Buckingham (force field) run on anatase TiO₂ finished: unit cell volume = 136.0 Å³, number of formula units Z = 4
r2SCAN run on HfZrN2 in Pmmn finished: unit cell volume = 94.70 Å³, number of formula units Z = 2
vdW-DF-cx run on Pb3WO6 in R3 finished: unit cell volume (hexagonal axes, Z = 3) = 463.8 Å³, volume per atom = 15.46 Å³
r2SCAN run on monoclinic Zr₄InN in #10 finished: unit cell volume (Z = 2) = 235.1 Å³